Compound & Space group & Functional & Result \\
\hline
NiPt₃O₆ & #55 & r²SCAN+U & thermal-conductivity-weighted median phonon mean free path Λ50 at 300 K (Boltzmann transport, r2SCAN with Hubbard U) 118.7 nm; relative weight of four-phonon processes in the scattering of heat-conducting phonons at 300 K (r2SCAN+U Boltzmann transport) 4.5 %; gain in phonon thermal conductivity at 300 K with a single isotope per element (r2SCAN with a Hubbard U) 1.62 % \\
CuNiMnO₄ & #74 & r²SCAN+U & thermal-conductivity-weighted median phonon mean free path Λ50 at 300 K (Boltzmann transport, r2SCAN with Hubbard U) 27.4 nm; relative weight of four-phonon processes in the scattering of heat-conducting phonons at 300 K (r2SCAN+U Boltzmann transport) 9.8 % \\
Li₂Mn₂OF₆ & #2 & r²SCAN+U & thermal-conductivity-weighted median phonon mean free path Λ50 at 300 K (Boltzmann transport, r2SCAN with Hubbard U) 11.5 nm; relative weight of four-phonon processes in the scattering of heat-conducting phonons at 300 K (r2SCAN+U Boltzmann transport) 14.6 % \\